Crystal, Symmetry, Method, Mean Bader charge (Sr) [e], Mean Bader charge (Co) [e], Mean Bader charge (Cm) [e], Mean Bader charge (O) [e]
SrCoCmO4, "I4mm, tetragonal", r2SCAN+U, 1.58, 1.52, 2.08, -1.29